Q: What does r2SCAN+rVV10 give for Li₂IBr·2H₂O (Pmm2, No. 25)?
A: The in-plane conduction-band effective mass is 0.42 mₑ, the electron DOS effective mass is 0.39 mₑ, the conduction band effective density of states N_c at 300 K is 6.1e+18 cm^-3, the energy separation to the next conduction band is 0.33 eV, the hole eff. mass is 0.93 mₑ and the in-plane effective mass of holes is 0.69 mₑ.